Calculated properties

r²SCAN gives Pd2PtGa2 (Cmc21) a DOS at E_F of 0.32 per eV per atom.

r²SCAN gives ScPd₄Ag₃ (I4/mmm, No. 139) a DOS at E_F of 0.36 per eV per atom.

r²SCAN predicts that La₄Ni₂Ga₅ (P2/m, No. 10) has a DOS at E_F of 0.85 per eV per atom.

r²SCAN gives B2 ZrPd (Pm-3m, No. 221) a DOS at E_F of 1.08 per eV per atom.

r²SCAN predicts that La₂IrAu₃Ge₄ (P4mm, No. 99) has a DOS at E_F of 0.33 per eV per atom.

r²SCAN gives DyNi2Ga3 (P6/mmm) a DOS at E_F of 0.35 per eV per atom.

r2SCAN+rVV10 gives Ta₂WSeS₅ (Cm, No. 8) a DOS at E_F of 0.52 per eV per atom.

r²SCAN predicts that LaZnIn₄ (P2₁/m, No. 11) has a DOS at E_F of 0.41 per eV per atom.